Computed values

film of R-3m gallium germanium telluride (0001) on F-43m indium phosphide (111)A, lattice match 2 | r²SCAN+rVV10 | interface separation energy: 0.378 J/m2 | shortest interatomic distance across the interface: 3.23 Å | interface dipole (ID): -0.422 eV
rhombohedral Nb2AlC in R-3m | PET-MAD-S 1.6 (machine-learned potential) | lowest zone-centre optic mode frequency (negative when imaginary): 174.2 cm^-1
MgAlO(PO4) in P21/c, electrons | r²SCAN + spin-orbit coupling | S (600 K, doping 1e+18 cm⁻³): -493 uV/K | S (600 K, doping 1e+19 cm⁻³): -297 uV/K | S (600 K, doping 1e+20 cm⁻³): -124 uV/K
CrNiAs2 in Pnnm, (110) surface, ending in 0.25 As (out of As) over As and 2 Cr | r2SCAN meta-GGA | WF: 4.48 eV
monoclinic TiPt6Zn5 in C2/m | r2SCAN meta-GGA | maximum ρλ over the transport axes: 25.0 ×10⁻¹⁶ Ω m²
Mn3Ga2O8 in C2/m | r2SCAN meta-GGA | V/N: 10.8 Å³ per atom
CaNi2Ga in R-3m | r2SCAN meta-GGA | V/N: 15.4 Å³ per atom
trigonal Cd6SeTe5 in P3m1 | DFT (PBEsol) | V/N: 33.3 Å³ per atom